Computed values

Within r2SCAN+rVV10 shifted to the HSE06 gap, trigonal Rb3Np2PuTe6 [P-31m, no. 162] is found to have a calculated optical absorption onset relative to Eg of 0.24 eV, a photon energy hν at the 10 per micron onset of direct absorption of 2.31 eV, an optical absorption coefficient for vertical transitions at a wavelength of 589 nm of 0.16 per μm and an ideal solar cell efficiency for a 0.5 μm thick absorber with direct absorption only of 15.3 %. Within r2SCAN, orthorhombic CsNiNp2S4 [Cmcm, no. 63] is found to have a per-atom electron population of the occupied Cs(5p) states of 6.0, a Cs 5p-band center vs. EF (occupied states) of -9.09 eV, a per-atom electron population of the occupied Ni(3d) states of 8.8, a Ni 3d-band center vs. EF (occupied states) of -1.72 eV, a per-atom electron population of the occupied Np(6d) states of 2.1 and a per-atom electron population of the occupied Np(5f) states of 4.2. Within r2SCAN, Ti4NiZn [P4/mmm] is found to have an unscreened plasma frequency of 3.3 eV, an rms electron speed at EF of 0.31 ×10⁶ m/s, a D(EF) including both spins of 0.68 per eV per atom, an electron–phonon mass-enhancement parameter λ of 0.44, a transport electron-phonon coupling constant of 0.46 and a λtr-weighted median phonon energy of 15 meV. monoclinic C2H5IN6PbS [P21/c, no. 14] was studied in r2SCAN+rVV10, where its single-layer thickness (outermost atoms, center to center) equals 8.58 angstrom, its repeat distance per layer in the bulk equals 9.75 angstrom and its minimum interlayer atom–atom distance equals 2.41 angstrom. Within r2SCAN, a neutral vacancy on the molybdenum sublattice (site 1 of 3) in rhombohedral WMo5N6 [R32, no. 155] (supercell size: 48 atoms, reference: pure elements) is found to have a defect formation enthalpy ΔHf of -1.36 eV. cubic TiCo4Pt [F-43m, no. 216] was studied in EAM (force field), where its shear modulus (VRH average) equals 74.65 GPa, its E_Hill equals 199.7 GPa, its second-order elastic constant C11 equals 282.5 GPa, its second-order elastic constant C12 equals 166.4 GPa, its second-order elastic constant C44 equals 88.35 GPa and its νH equals 0.338. orthorhombic BaLaGaO4 [P212121, no. 19] was studied in r2SCAN, where its largest component of the Pockels tensor equals 0.97 pm/V, its largest product of the cubed refractive index and the Pockels coefficient equals 7.85 pm/V and its maximum electro-optic figure of merit n³r/ε (ε along the field) equals 0.37 pm/V. Within r2SCAN, cubic La12Si6Bi [Im-3, no. 204] is found to have a per-atom electron population of the occupied Bi(6s) states of 1.7, a Bi 6s-band center vs. EF (occupied states) of -10.93 eV, a per-atom electron population of the occupied Bi(6p) states of 3.7 and a Bi 6p-band center vs. EF (occupied states) of -2.55 eV.